r2SCAN with HSE06 band edges run on 3C-silicon carbide [F-43m], Pt interstitial (Pt_{i}) (remark: further charges may be stable) finished: (2+/1+) level relative to the valence band maximum = 0.92 eV, (2+/1+) level's depth below the conduction band minimum = 1.31 eV, (1+/0) level relative to the valence band maximum = 1.35 eV, (1+/0) level's depth below the conduction band minimum = 0.88 eV
r2SCAN with HSE06 band edges run on MgS [F-43m], Li on Mg's site finished: (0/1−) level relative to the valence band maximum = 1.48 eV, (0/1−) level's depth below the conduction band minimum = 3.05 eV
r2SCAN+rVV10 with HSE06 band edges run on Cd1 Mg1 Te2 [P3m1], Cd antisite on the Te site (Cd_{Te}), crystallographic site 1a located at 0, 0, 0.63 finished: (2+/1+) level relative to the valence band maximum = 1.15 eV, (2+/1+) level's depth below the conduction band minimum = 1.08 eV, (1+/0) level relative to the valence band maximum = 1.20 eV, (1+/0) level's depth below the conduction band minimum = 1.03 eV, (0/1−) level relative to the valence band maximum = 2.13 eV, (0/1−) level's depth below the conduction band minimum = 0.09 eV
r2SCAN with HSE06 band edges run on Au1 F1 O1 [R-3], N dopant on an O site (N_{O}) finished: (0/1−) level relative to the valence band maximum = 2.58 eV, (0/1−) level's depth below the conduction band minimum = 0.65 eV